DFT results

formula & symmetry & theory & frequency ω of the strongest infrared-active mode [cm-1] & maximum IR mode intensity [km/mol] & total IR intensity [km/mol] & highest LO frequency of the IR-active modes [cm-1] \\
\hline
CsV(SO4)2 & P-3 & r2SCAN+U and HSE06 & 1025 & 5621 & 9932 & 1273 \\
Ba$_2$Sr$_2$Bi$_2$O & I4/mmm & r2SCAN+rVV10 and r2SCAN & 247 & 1487 & 2825 & 284 \\
TaIrSe$_4$ & Cm & r2SCAN+rVV10 and r2SCAN & 126 & 275 & 727 & 290 \\
Ca$_3$Zr$_2$SnN$_6$ & C2/m & DFT-r2SCAN & 271 & 6551 & 21866 & 616 \\
Hf$_2$TeS$_6$ & C2/m & r2SCAN+rVV10 and r2SCAN & 134 & 2722 & 7070 & 329 \\
Sr$_2$HoSbO$_6$ & P2$_1$/c & DFT-r2SCAN & 351 & 979 & 7650 & 719 \\
calcite CaCO$_3$ & R$\bar{3}$c & DFT-r2SCAN & 1411 & 2898 & 3814 & 1560 \\
NdAsO$_4$ & P2$_1$/c & DFT-r2SCAN & 783 & 649 & 3792 & 921 \\
MgZnSe$_2$ & Pmc2$_1$ & r2SCAN+rVV10 and r2SCAN & 289 & 167 & 922 & 336 \\
Cu$_3$NbTe$_3$Se & R3m & r2SCAN+rVV10 and r2SCAN & 268 & 68.5 & 157 & 303 \\
Sr$_2$BiAlTe$_5$ & Cmc2$_1$ & r2SCAN+rVV10 and r2SCAN & 65 & 297 & 2301 & 354 \\
Ba$_2$Ho(BO$_3$)$_2$Cl & P2$_1$/m & DFT-r2SCAN & 1183 & 1993 & 8619 & 1401 \\
SrMg$_2$V$_2$O$_8$ & I4$_1$cd & DFT-r2SCAN & 796 & 3240 & 9458 & 948 \\
SrAl2S4 & Cccm & DFT-r2SCAN & 397 & 947 & 2818 & 518 \\
Bi$_2$Fe$_4$O$_9$ & Pbam & PBEsol+U & 378 & 2336 & 14889 & 822 \\
Ca2(CN2)F2 & P-3m1 & DFT-r2SCAN & 2151 & 1679 & 3636 & 2217 \\